formula; symmetry; functional; result
LiCuCl2; R-3m; r²SCAN; volume of the conventional unit cell (hexagonal axes, 12 atoms) 199.5 Å³
FePt2Ni; Pmm2; EAM (force field); "volume of the conventional unit cell (4 atoms) 49.87 Å³; volume per atom 12.47 Å³"
Na2CuSbS4; I-42m; r²SCAN; "volume of the conventional unit cell 389.2 Å³; number of atoms in the cell 16"
Zn4Se2STe; Pmm2; PET-MAD-S 1.6 (machine-learned potential); "volume of the conventional unit cell 185.8 Å³; number of formula units Z 1"
SbS2; C2/c; GGA-PBEsol; "volume of the conventional unit cell 556.0 Å³; number of atoms in the cell 24"
Ag2ZnPtS4; R-3m; r2SCAN+rVV10; volume of the conventional unit cell (hexagonal axes, Z = 3) 416.2 Å³
Fr3P; P63/mmc; r2SCAN+rVV10; volume of the conventional unit cell (8 atoms) 384.1 Å³
Li2BeF4; P63; r²SCAN; volume of the conventional unit cell (Z = 2) 194.5 Å³
MgZn4Se3Te2; R3m; SevenNet-l3i5 (machine-learned potential); "volume of the conventional unit cell (hexagonal axes) 804.6 Å³; number of atoms in the cell 30; volume per atom 26.82 Å³"
Ba3AuAs; C2/m; r2SCAN+rVV10; volume of the conventional unit cell (Z = 4) 742.8 Å³
SrPd2As2P2; Immm; optB88-vdW; "volume of the conventional unit cell 306.5 Å³; number of atoms in the cell 14; volume per atom 21.89 Å³"
Ga5As2Sb3; Cm; r²SCAN; "volume of the conventional unit cell (20 atoms) 526.6 Å³; volume per atom 26.33 Å³"
ZrNbIr2; Amm2; GGA-PBEsol; "volume of the conventional unit cell (Z = 2) 135.1 Å³; volume per atom 16.89 Å³"
Re3As2S3; P-62m; GGA-PBE; "volume of the conventional unit cell 130.8 Å³; number of atoms in the cell 8"
Co2Ni2Ge; R-3m; r²SCAN; volume of the conventional unit cell (hexagonal axes, Z = 3) 169.7 Å³
La3Al2Ge4; C2/m; r²SCAN; volume of the conventional unit cell (Z = 2) 428.4 Å³
In3Al2P2Sb3; R3m; GGA-PBEsol; "volume of the conventional unit cell (hexagonal axes) 854.4 Å³; number of formula units Z 3"
Al3Ga2Sb5; C2; GGA-PBEsol; "volume of the conventional unit cell 580.6 Å³; number of formula units Z 2"
Mg2SO; Cmmm; r²SCAN; volume of the conventional unit cell (16 atoms) 277.4 Å³
Li2CdSiS4; I-4; PET-OMat-S (machine-learned potential); "volume of the conventional unit cell 340.2 Å³; number of formula units Z 2"
Fe2IrO6; P-31m; r2SCAN+U; volume of the conventional unit cell (Z = 1) 91.08 Å³
MgGaAlS3Se; P1; GGA-PBEsol; volume of the conventional unit cell (7 atoms) 157.3 Å³
Heusler ScCu2In; -; r²SCAN; volume of the conventional unit cell (Z = 4) 257.4 Å³
HfVCo4; F-43m; r²SCAN; volume of the conventional unit cell (24 atoms) 308.6 Å³